DFT results

1. Mg5Al7O16 (space group P2/m): DFT-r2SCAN bare plasma frequency ωpl 0.69 eV, root-mean-square Fermi velocity 0.85 ×10⁵ m/s, electrical resistivity times electron MFP 93.4 ×10⁻¹⁶ Ω m², plasma frequency along the direction where it is lowest 0.52 eV, largest principal value of ωp 0.91 eV, figure of merit ρλ along the optimal transport axis 57.2 ×10⁻¹⁶ Ω m²
2. PdF3 (palladium(II,IV) fluoride) (space group R-3c): DFT-HSE06 calculated Eg (one spin channel) 3.22 eV
3. RuAu3 (space group Pm-3m): DFT-r2SCAN lowest optical phonon frequency at Γ (imaginary shown as negative) 81.76 cm-1
4. PrTeCl (space group P4/nmm), at 300 K: r2SCAN+rVV10 frequency below which phonons contribute 50% of κL in 100 nm grains 79 cm-1, frequency below which phonons contribute 90% of κL in 100 nm grains 193 cm-1
5. SnMoSe4 (space group Cm): vdW-DF-cx density of states within about 0.2 eV of the Fermi energy 0.456 states/eV per atom
6. LiTl2AgSe2 (space group Ibam): r2SCAN+rVV10 occupation n_6s per Tl atom 1.8, occupied Tl 6s band center relative to the valence band maximum -4.85 eV, occupation n_6p per Tl atom 1.1, occupation n_4d per Ag atom 9.8, occupied Ag 4d band center relative to the valence band maximum -3.77 eV, occupation n_4p per Se atom 4.8
7. TaB (space group Cmcm): DFT-PBEsol density of states within about 0.2 eV of the Fermi energy 0.208 states/eV per atom, mean magnitude of the group velocity on the Fermi surface 6.685 10⁵ m/s
8. GaAl2N2P (space group Cm), +2.4% biaxial strain in the (100) plane, other dimensions held: DFT-HSE06 calculated energy band gap 1.23 eV
9. Ni2CuS6 (space group C2/m), on the lattice of Ni2CuSe6: rVV10 density of states within about 0.2 eV of the Fermi energy 0.458 states/eV per atom
10. CdSb2 (space group Pna21): r2SCAN+rVV10 bandgap pressure coefficient αP 56.6 meV/GPa, calculated volume deformation potential of the band gap aV -2.27 eV, calculated direct band gap deformation potential ∂Eg,dir/∂ln V -2.28 eV, modulus of hydrostatic compression 40.0 GPa
11. AgH2SO5 (space group P-1), neutral missing Ag atom (v_Ag) (site 2 of 2), 36-atom cell: r2SCAN+D3(BJ)-ATM total spin magnetic moment of the cell 1 Bohr magnetons, largest local magnetic moment (spin contribution) 0.461 Bohr magnetons
12. ScNb2Al4 (space group I4/mmm), (101) surface, outermost layer 2 Al, subsurface Nb: DFT-r2SCAN E_vac − EF 4.52 eV
13. Ta3Si (space group P42/n): DFT-PBEsol ħω_p 1.7 eV, rms Fermi velocity 0.18 ×10⁶ m/s, logarithmic average phonon frequency ω_log 15 meV, Allen–Dynes root-mean-square phonon frequency ω2 18 meV, λ⟨(ħω)²⟩ 120 meV², phonon energy ħω where cumulative λ(ω) reaches λ/2 14 meV
14. Zn2Mn3O8 (space group P63mc): r2SCAN+U rms displacement of Zn along c at 298 K 0.076 angstrom, rms vibrational amplitude of zinc in a direction perpendicular to c at 298 K 0.071 angstrom, rms displacement of Mn along c at 298 K 0.066 angstrom, rms vibrational amplitude of manganese in a direction perpendicular to c at 298 K 0.053 angstrom, rms displacement of O along c at 298 K 0.077 angstrom, rms vibrational amplitude of oxygen in a direction perpendicular to c at 298 K 0.068 angstrom
15. RbMnPO4 (space group P21): r2SCAN+U Néel temperature 3.8 K, mean-field ordering temperature 18 K, Curie-Weiss temperature θCW -21 K, energy width of the spin-wave spectrum 1.7 meV, maximum magnon velocity v_max 0.46 km/s, velocity of the slowest spin waves 0.08 km/s
16. NaLa2WO6 (space group P21/c): r2SCAN+U ΔE_hull 8 meV per atom, mass per unit volume 7.06 g/cm³